First-principles data

Q: What does HSE06 + SOC give for Ag2S3 (Fdd2)?
A: The a-axis Seebeck coefficient αa (undoped, T = 900 K) is 372 μV/K and the undoped thermopower at 900 K with ∇T along c is 226 μV/K.

Q: What does r2SCAN+rVV10 give for RbAgThTe3 (Cmcm)?
A: The density-of-states mass of conduction electrons is 1.0 m_e, the Nc at 300 K is 2.6e+19 per cm³, the energy of the next conduction band above the lowest one is 0.04 eV, the effective mass (holes) is 0.66 m_e, the density-of-states mass md* for holes is 0.98 m_e and the Nv at 300 K is 2.4e+19 per cm³.

Q: What does r2SCAN give for Y6UO12 (R-3)?
A: The wavenumber ν̃ of the most intense IR line is 338 1/cm, the absolute infrared intensity of the most intense band is 3793 km/mol, the sum of infrared (IR) band intensities is 17317 km/mol and the highest polar LO phonon frequency is 670 1/cm.

Q: What does r2SCAN give for Hf2CrIr (Fm-3m)?
A: The L* value is 77, the CIELAB red-green coordinate a* is -1, the CIELAB b* is 1 and the CIELAB chroma is 2.